{"formula": "VGe2", "sg": "I4/mmm", "case": "+5.4% shear strain between [001] and [110]", "xc": "PBEsol+DMFT", "max. long-lived d moment (PM state) [μB]": 0.208, "max. d-shell μ_inst [μB]": 1.906, "quasi-particle mass in units of the bare band mass": 1.257}
{"formula": "ZrCo6P4 (zirconium cobalt phosphide)", "sg": "P-6m2", "case": "biaxially strained by +1.2% in the (10-10) plane", "xc": "PBEsol+DMFT", "max. long-lived d moment (PM state) [μB]": 0.201, "max. d-shell μ_inst [μB]": 1.385, "quasi-particle mass in units of the bare band mass": 1.393}
{"formula": "Ir-Fe-Pt compound Ir3Fe3Pt", "sg": "Cmcm", "xc": "PBEsol+DMFT", "max. long-lived d moment (PM state) [μB]": 2.215, "max. d-shell μ_inst [μB]": 2.607}
{"formula": "Co3NiRu4", "sg": "Im-3m", "case": "on the lattice of Co3NiMn4", "xc": "PBEsol+DMFT", "max. long-lived d moment (PM state) [μB]": 0.988, "max. d-shell μ_inst [μB]": 1.678, "quasi-particle mass in units of the bare band mass": 2.242}
{"formula": "C49 titanium disilicide", "case": "biaxially strained by -2% in the (100) plane", "xc": "PBEsol+DMFT", "max. long-lived d moment (PM state) [μB]": 0.035, "max. d-shell μ_inst [μB]": 1.633, "quasi-particle mass in units of the bare band mass": 1.092}
{"formula": "Mo-Ni compound MoNi7", "sg": "Fm-3m", "case": "biaxially strained by -4.5% in the (001) plane", "xc": "PBEsol+DMFT", "max. long-lived d moment (PM state) [μB]": 0.384, "max. d-shell μ_inst [μB]": 1.780, "quasi-particle mass in units of the bare band mass": 1.762}
{"formula": "CoAg4Cu3", "sg": "P3m1", "case": "-1.5% biaxial strain in the (10-10) plane", "xc": "PBEsol+DMFT", "max. long-lived d moment (PM state) [μB]": 1.611, "max. d-shell μ_inst [μB]": 1.841}
{"formula": "Lu-Mn-Ni-Ga compound Lu2Mn3NiGa4", "sg": "C222", "xc": "PBEsol+DMFT", "remark": "not the ground state", "max. long-lived d moment (PM state) [μB]": 2.776, "max. d-shell μ_inst [μB]": 3.143}
{"formula": "ScNbV2P2 (scandium niobium vanadium phosphide)", "sg": "I4mm", "xc": "PBEsol+DMFT", "max. long-lived d moment (PM state) [μB]": 0.137, "max. d-shell μ_inst [μB]": 1.788, "quasi-particle mass in units of the bare band mass": 1.159}
{"formula": "Li3CuBr6 (lithium copper bromide)", "sg": "R3", "xc": "PBEsol+DMFT", "max. long-lived d moment (PM state) [μB]": 0.045, "max. d-shell μ_inst [μB]": 0.329, "quasi-particle mass in units of the bare band mass": 1.004}
{"formula": "Ca2CuO3 (dicalcium cuprate)", "sg": "Immm", "xc": "PBEsol+DMFT", "max. long-lived d moment (PM state) [μB]": 0.751, "max. d-shell μ_inst [μB]": 0.906}
{"formula": "B2 CoGa", "sg": "Pm-3m", "xc": "PBEsol+DMFT", "max. long-lived d moment (PM state) [μB]": 0.204, "max. d-shell μ_inst [μB]": 1.371, "quasi-particle mass in units of the bare band mass": 1.487}